Calculated properties

## ScNbSnC [P6$_3$mc]
r2SCAN results
N(E$_F$): 0.41 per eV per atom

## In2NP [Cm]
r2SCAN results
enthalpy of formation: -0.1 eV per atom

## HgCoNpO$_6$ [P-31c]
r²SCAN+U results
atomic volume: 13 Å3/atom

## RbY$_2$InSe$_4$ [P-6m2]
r²SCAN+rVV10 results
elastic tensor component C$_{11}$: 73.7 GPa
elastic tensor component C$_{12}$: 26.3 GPa
elastic tensor component C$_{13}$: 25.4 GPa
elastic tensor component C$_{33}$: 77.8 GPa
elastic tensor component C$_{44}$: 24.3 GPa

## Sr$_2$Pd$_3$AlSi$_4$ [P-4m2]
r2SCAN results
modulus of rigidity: 45.7 GPa
tensile modulus: 119 GPa
Poisson ratio: 0.30
mass per unit volume: 5.64 g/cm3
incompressibility K: 98.9 GPa
elastic anisotropy (universal index): 0.36

## TiGe2 on BP(001)
r²SCAN with HSE06 band edges results
remark: this method failed a lab check: a barrier's change between two contacts on one III–V crystal; this method failed a lab check: a barrier's change between two nitrides or other such compounds on Si or Ge
electron injection barrier: 1.00 eV
hole injection barrier: 0.947 eV

## Pa$_2$N$_3$H [C2/m]
r2SCAN results
m*$_{DOS}$ (electrons): 8.3 mₑ
effective density of states in the conduction band at 300 K: 6e+20 cm⁻³
splitting between the lowest and second-lowest conduction bands: 0.17 eV
hole effective mass: 1.1 mₑ
hole density-of-states effective mass: 2.0 mₑ
effective density of states at the valence band edge at 300 K: 7e+19 cm⁻³

## Zr$_3$N$_2$ [R3m]
HSE06 results
calculated band gap: 0.0 eV

## LiMnTiF$_6$ [P321]
r²SCAN+U results
remark: has imaginary modes; without LO-TO splitting
highest optical phonon frequency at Γ: 574 1/cm

## Cr$_3$Pd [Pm-3n], in the V$_3$Pd lattice
r2SCAN results
magnetic moment per atom: 1.0 μB per atom

## MgCd$_3$SSe$_3$ [R3m]
PBEsol results
m$_h$* (harmonic average over directions): 0.263 mₑ
Voigt–Reuss–Hill shear modulus: 15.71 GPa
VRH-averaged elastic modulus E: 42.86 GPa
C$_{11}$: 79.03 GPa
C$_{12}$: 42.11 GPa

## aluminum oxybromide [Pca2$_1$]
HSE06 results
calculated minimum direct band gap: 4.38 eV
calculated E$_g$ (with SOC): 4.30 eV

## K$_3$Sc$_2$CrSe$_6$ [C2/m]
HSE06 results
calculated band gap: 2.0 eV

## AlTaO4 [Pbcn], Ta vacancy
r²SCAN with HSE06 band edges results
trap level E$_t$ − E$_v$ (3−/4−): 1.99 eV
trap depth E$_c$ − E$_t$ (3−/4−): 2.96 eV
trap level E$_t$ − E$_v$ (4−/5−): 2.06 eV
trap depth E$_c$ − E$_t$ (4−/5−): 2.90 eV

## InAlB$_2$P$_4$ [Pmm2], under 5 GPa pressure
r2SCAN results
atomic volume: 16 Å3/atom

## LaHfO2N [I212121]
r2SCAN results
elastic tensor component C$_{11}$: 387 GPa
elastic tensor component C$_{12}$: 119 GPa
elastic tensor component C$_{13}$: 124 GPa
elastic tensor component C$_{22}$: 319 GPa
elastic tensor component C$_{23}$: 88.5 GPa
elastic tensor component C$_{33}$: 315 GPa